Computed values

With AFQMC on cohesion (with the RPA's size correction), we obtain for Li4ZnBeO4 (I-42m) an auxiliary-field QMC cohesive energy E<sub>coh</sub> of 4.22 eV/atom and a ratio of the correlation contribution to the total cohesive energy of 34 %.